Compound	Space group	experimental value	Functional	Result
In2Mg9Zn	P4/mmm	-	r²SCAN	elastic shear modulus 23.1 GPa; Young modulus 59.2 GPa; Poisson's coefficient ν 0.28; calculated density 3.33 g/cm³; K 45.4 GPa; A^U 0.13
Cl4CsO2Re	P2_1/c	-	r²SCAN	elastic shear modulus 4.1 GPa; Young modulus 10.6 GPa; Poisson's coefficient ν 0.30; calculated density 3.87 g/cm³; K 8.5 GPa; A^U 0.45
Cr2NaO8Y	I-4m2	-	r²SCAN	elastic shear modulus 33.9 GPa; Young modulus 90.0 GPa; Poisson's coefficient ν 0.33; calculated density 3.61 g/cm³; K 84.5 GPa; A^U 3.3
Sr3MgIn2	P4/mmm	-	r²SCAN	elastic shear modulus 16.9 GPa; Young modulus 41.8 GPa; Poisson's coefficient ν 0.24; calculated density 4.15 g/cm³; K 27.0 GPa; A^U 2.3
Co3Se4	C2/m	-	r²SCAN+rVV10	elastic shear modulus 53 GPa; Young modulus 132 GPa
Ba5N6Ti2	P-1	-	r²SCAN	elastic shear modulus 31.5 GPa; Young modulus 81.1 GPa; Poisson's coefficient ν 0.29; calculated density 5.51 g/cm³; K 63.0 GPa; A^U 0.35
Ni3Cu2Al2	C2/m	-	r²SCAN	elastic shear modulus 63.2 GPa; Young modulus 169 GPa; Poisson's coefficient ν 0.34; calculated density 7.32 g/cm³; K 171 GPa; A^U 3.5
YCr(BO3)2	R-3	-	r²SCAN+U+rVV10	elastic shear modulus 79 GPa; Young modulus 206 GPa
Ru3Sc4Si	P4/mmm	-	r²SCAN	elastic shear modulus 62.6 GPa; Young modulus 163 GPa; Poisson's coefficient ν 0.30; calculated density 6.39 g/cm³; K 137 GPa; A^U 0.03
moncheite (platinum ditelluride)	-	-	r²SCAN+D4	elastic shear modulus 33 GPa; Young modulus 83 GPa
SrAuAl6	P4/mmm	-	r²SCAN	elastic shear modulus 44.3 GPa; Young modulus 111 GPa; Poisson's coefficient ν 0.26; calculated density 4.54 g/cm³; K 75.7 GPa; A^U 0.45
Nb6RuPt	Pm-3	-	r²SCAN	elastic shear modulus 99.4 GPa; Young modulus 259 GPa; Poisson's coefficient ν 0.30; calculated density 10.3 g/cm³; K 220 GPa; A^U 0.60
BaGeLaPd4Si3	P4/nmm	-	PBEsol	elastic shear modulus 40 GPa; Young modulus 103 GPa
As2BK3	C2/c	density = 2.464 g/cm³ (monoclinic, calculated from X-ray cell)	r²SCAN+rVV10	elastic shear modulus 8.9 GPa; Young modulus 23.3 GPa; Poisson's coefficient ν 0.31; calculated density 2.54 g/cm³; K 19.7 GPa; A^U 1.6
F7RhSr2	P2_1/c	-	r²SCAN	elastic shear modulus 23.9 GPa; Young modulus 64.0 GPa; Poisson's coefficient ν 0.34; calculated density 4.92 g/cm³; K 65.8 GPa; A^U 1.0
Ni5O19Sr10	Immm	-	r²SCAN	elastic shear modulus 68 GPa; Young modulus 171 GPa